Calculated properties

GaAlN$_{2}$ in P3m1, N-on-Al antisite (NAl), in the growth that favours it most / r²SCAN with HSE06 band edges / energy of defect formation with the Fermi level at the gap centre: 9.10 eV
RbCrP$_{2}$Se$_{7}$ in C2 / r²SCAN+rVV10 / abs(C$_{Q}$) for Cr: 2.02 MHz / highest nuclear quadrupole resonance frequency of chromium: 1.02 MHz / main component V$_{zz}$ of the EFG tensor at P: 2.52 ×10²¹ V/m² / (V$_{xx}$ − V$_{yy}$)/V$_{zz}$ at the P site: 0.21